Task: estimate the SevenNet-l3i5+D3(BJ) (machine-learned potential) result for Ga1 In1 Te2 in P63mc, no. 186.
Answer: volume of the unit cell 260.1 Å³ and number of atoms in the cell 8

Task: estimate the DFT-r2SCAN result for PbSb2O6-type SrSb2O6 in P-31m.
Answer: unit cell volume (Z = 1) 130.9 Å³ and volume per atom 14.54 Å³

Q: What does DFT-r2SCAN give for Th3Bi4 in I-43d?
A: The cell volume V (28 atoms) is 902.4 Å³.

Task: estimate the DFT-HSE06 result for Ta3NbS8 in Immm.
Answer: volume of the conventional unit cell 480.8 Å³, number of formula units Z 2 and volume per atom 20.03 Å³